{"formula": "4H-SiC covered by a-Sc0.6Zr0.4O1.7", "xc": "r²SCAN with hybrid band edges", "remark": "a learned potential made the glass; this method failed a lab check: barrier for electrons", "conduction band offset of the insulator with respect to the semiconductor [eV]": 0.311}
{"formula": "BaO(001) covered by Ru(0001)", "xc": "r²SCAN+rVV10 with HSE06 band edges", "Schottky barrier height for electrons [eV]": 1.47}
{"formula": "Fm-3m YB12(100) on I41/a CaZnF4(001)", "xc": "r²SCAN+rVV10 with HSE06 band edges", "remark": "this method failed a lab check: a barrier's change between two metals on one substrate", "Schottky barrier height for electrons [eV]": 0.60, "Schottky barrier height for holes [eV]": 7.22}
{"formula": "Rh(100)/single-layer ZrSe2 junction", "xc": "r²SCAN+rVV10 with HSE06 band edges", "remark": "this method failed a lab check: a barrier's change between two contacts, against spectra", "Schottky barrier height for electrons [eV]": 0.385, "Schottky barrier height for holes [eV]": 0.658}
{"formula": "Mo(110) on MgO(001) (rock salt structure)", "xc": "r²SCAN+rVV10 with HSE06 band edges", "Schottky barrier height for electrons [eV]": 2.90}
{"formula": "Li2O(110) covered by Cu(111)", "xc": "r²SCAN+rVV10 with HSE06 band edges", "Schottky barrier height for electrons [eV]": 3.69}
{"formula": "Sn(100) on ScN(001) (rock salt structure)", "xc": "r²SCAN+rVV10 with HSE06 band edges", "Schottky barrier height for electrons [eV]": -0.43}
{"formula": "monoclinic La2SiO5(010) covered by cubic LaSe(100)", "xc": "r²SCAN+rVV10 with HSE06 band edges", "remark": "this method failed a lab check: a barrier's change between two metals on one substrate", "Schottky barrier height for electrons [eV]": 1.06, "Schottky barrier height for holes [eV]": 5.18}
{"formula": "TiB2 on a Ge(111) substrate", "xc": "r²SCAN with HSE06 band edges", "remark": "this method failed its lab check", "Schottky barrier height for electrons [eV]": 0.72, "Schottky barrier height for holes [eV]": -0.07}
{"formula": "Fm-3m Pt(100) on Cmcm Sr3Sn2O7(100)", "xc": "r²SCAN+rVV10 with HSE06 band edges", "remark": "this method failed a lab check: a barrier's change between two metals on one substrate", "Schottky barrier height for electrons [eV]": 0.923, "Schottky barrier height for holes [eV]": 3.21}
{"formula": "tetragonal ZnIn2Se4(100) covered by tetragonal In(001)", "xc": "r²SCAN+rVV10 with HSE06 band edges", "remark": "this method failed a lab check: a barrier's change between two metals on one substrate", "Schottky barrier height for electrons [eV]": 0.18, "Schottky barrier height for holes [eV]": 1.64}
{"formula": "YGe on a Ge(100) substrate", "xc": "r²SCAN with HSE06 band edges", "Schottky barrier height for electrons [eV]": 0.512, "Schottky barrier height for holes [eV]": 0.140}
{"formula": "tetragonal CuInSe2(110) covered by rhombohedral PtCoO2(0001)", "xc": "r²SCAN+rVV10 with HSE06 band edges", "remark": "this method failed a lab check: a barrier's change between two metals on one substrate", "Schottky barrier height for electrons [eV]": -0.186, "Schottky barrier height for holes [eV]": 0.928}
{"formula": "Fm-3m Pt(111) on C2/c Ta2O5(100)", "xc": "r²SCAN+rVV10 with HSE06 band edges", "remark": "this method failed a lab check: a barrier's change between two metals on one substrate", "Schottky barrier height for electrons [eV]": 1.20, "Schottky barrier height for holes [eV]": 3.49, "measured": "Pt on Ta2O5: Schottky barrier for electrons = 0.7 eV (film, in Pt/Ta2O5/HfO2-x/Ti memristor stack)"}
{"formula": "Fm-3m Cu(111) on I-42d CuInS2(101)", "xc": "r²SCAN+rVV10 with HSE06 band edges", "remark": "this method failed a lab check: a barrier's change between two metals on one substrate", "Schottky barrier height for electrons [eV]": 0.257, "Schottky barrier height for holes [eV]": 0.931}
{"formula": "diamond-type C(111) covered by NiAl(110)", "xc": "r²SCAN+rVV10 with HSE06 band edges", "Schottky barrier height for electrons [eV]": 3.92}
{"formula": "ScB2 on a diamond(111) substrate", "xc": "r²SCAN with HSE06 band edges", "remark": "this method failed its lab check", "Schottky barrier height for electrons [eV]": 4.39, "Schottky barrier height for holes [eV]": 0.91}
{"formula": "Ag(111) on Ga2O3(0001) (corundum structure)", "xc": "r²SCAN+rVV10 with HSE06 band edges", "Schottky barrier height for electrons [eV]": 2.14}
{"formula": "hexagonal LiO(10-10) covered by orthorhombic YSi(010)", "xc": "r²SCAN+rVV10 with HSE06 band edges", "remark": "this method failed a lab check: a barrier's change between two metals on one substrate", "Schottky barrier height for electrons [eV]": 1.32, "Schottky barrier height for holes [eV]": 3.05}
{"formula": "amorphous Hf0.5La0.5O1.27N0.32 on In2AsP", "xc": "r²SCAN with hybrid band edges", "remark": "a learned potential made the glass; this method failed its lab check", "conduction band offset of the insulator with respect to the semiconductor [eV]": 2.734, "valence band offset of the semiconductor with respect to the insulator [eV]": 0.947}
{"formula": "cubic C(111) covered by cubic Cu(111)", "xc": "r²SCAN+rVV10 with HSE06 band edges", "remark": "this method failed a lab check: a barrier's change between two metals on one substrate", "Schottky barrier height for electrons [eV]": 4.53, "Schottky barrier height for holes [eV]": 0.78, "measured": "Cu on C (diamond): Schottky barrier for holes = 1.5 eV (film, (100) face, 298 to 973 K, B-doped about 1e17 cm-3, I-V thermionic emission fit)"}
{"formula": "trigonal Pd3P2S8(0001) covered by cubic LaMg3(111)", "xc": "r²SCAN+rVV10 with HSE06 band edges", "remark": "this method failed a lab check: a barrier's change between two metals on one substrate", "Schottky barrier height for electrons [eV]": 0.50, "Schottky barrier height for holes [eV]": 2.02}
{"formula": "trigonal ZrSe2(0001) covered by tetragonal Zr9S2(001)", "xc": "r²SCAN+rVV10 with HSE06 band edges", "remark": "this method failed a lab check: a barrier's change between two metals on one substrate", "Schottky barrier height for electrons [eV]": 0.13, "Schottky barrier height for holes [eV]": 0.71}
{"formula": "GaAs covered by a-Ti0.7Nb0.3O2.15", "xc": "r²SCAN with hybrid band edges", "remark": "a learned potential made the glass; this method failed its lab check", "conduction band offset of the insulator with respect to the semiconductor [eV]": 0.665, "valence band offset of the semiconductor with respect to the insulator [eV]": 3.15}